DFT results

We ran r2SCAN with spin–orbit coupling on RhCrAs₂ (Pmn2₁) and found that its orbital contribution to the Rh magnetic moment with spins oriented along the c axis is 0.005 Bohr magnetons and its orbital moment μL of Rh for b-axis magnetisation is 0.006 Bohr magnetons.

We ran r2SCAN with HSE06 band edges on the point defect B_Si in Ga₂SiSe (I4̄2d) and found that its (0/-) CTL above the VBM is 0.03 eV and its (0/-) CTL below the CBM is 1.72 eV.

When the point defect Zr_La in CuLa₃SiS₇ (P6₃) is calculated with DD-RSH-CAM (remark: further charges may be stable), the (+/0) CTL above the VBM is 2.27 eV and the (+/0) CTL below the CBM is 0.78 eV.

When Ni₃PtO₆ (R3) (+1% biaxial strain in the (0001) plane) is calculated with r2SCAN+rVV10, the net magnetization is 0.00 μB per atom.

We ran DFT-PBEsol on CaSe₂O₅ (C2/c) and found that its computed direct gap Eg,dir is 3.571 eV.

We ran DFT (r2SCAN) on In₁₁Ir₆La₅ (Cmmm) and found that its per-atom electron population of the occupied In(5s) states is 1.1, its centre of gravity of the occupied In 5s states with respect to the Fermi energy is -5.86 eV, its per-atom electron population of the occupied In(5p) states is 2.0 and its centre of gravity of the occupied In 5p states with respect to the Fermi energy is -2.97 eV.

When BiCuRuO5 (C2/c) is calculated with r2SCAN+U, the net magnetization is 0.00 μB per atom.

Measurements on AgIO3 (Pca21) find a formation enthalpy of -0.3547 eV/atom (298 K). We ran r2SCAN+rVV10 on AgIO₃ (Pbca) and found that its formation enthalpy is -0.37 eV/atom.

We ran DFT (r2SCAN) on Sc₂CaO₄ (Fd3̄m) (at 600 K) and found that its cubic-to-harmonic force ratio in percent at classical thermal displacements is 21, its percentage share of four-phonon interactions in the scattering of heat-conducting phonons is 6 and its percentage of κ_lat carried by phonon coherences is 13.

When the (331) surface of In8IrO8 (Fm-3m) (ending in O over half a plane of In, O, 2 O, half a plane of In and Ir) is calculated with DFT (r2SCAN), the γ_surf is 0.71 J m⁻².

We ran r2SCAN+rVV10 on NaN₃(011̄2) on top of B₆O(011̄2) and found that its interfacial work of separation is 1.71 J m⁻², its closest atomic contact across the interface is 1.50 Å and its interfacial dipole is -2.11 eV.

We ran DFT (r2SCAN) on ReMgSr₂O₆ (I4/m) and found that its optical absorption per unit volume of a small spherical particle in water between 400 and 700 nm is 0.39 μm²/μm³ and its optical absorption per unit volume of a small spherical particle in water between 700 and 1350 nm is 1.1 μm²/μm³.

We ran r2SCAN+rVV10 on Sc₂S₂ICl (Pmm2) and found that its electric field gradient Vzz at I is -15.9 ×10²¹ V/m², its iodine electric field gradient (EFG) asymmetry parameter is 0.27, its I quadrupolar coupling constant CQ (absolute value) is 264 MHz, its highest nuclear quadrupole resonance frequency of iodine is 78.0 MHz, its electric field gradient Vzz at Cl is -4.81 ×10²¹ V/m² and its chlorine electric field gradient (EFG) asymmetry parameter is 0.88.

When SnCu₄ (I4/m) (+1.6% biaxial strain in the (001) plane) is calculated with hybrid DFT (HSE06) (remark: doubtful), the strain energy is 1.733 meV per atom.

When VCrNaF₆ (P3̄1c) is calculated with r2SCAN+U, the average Bader charge of Na is 0.92 e, the average Bader charge of Cr is 2.04 e, the average Bader charge of V is 1.63 e and the average Bader charge of F is -0.76 e.

When Ag₂AuPt (R3m) is calculated with EAM (force field), the C44 is 28.66 GPa, the Poisson's ratio (Voigt–Reuss–Hill average) is 0.378, the longitudinal sound speed in the polycrystalline material is 3.401 km/s, the aggregate shear-wave velocity VS is 1.507 km/s and the θD^el is 199.8 K.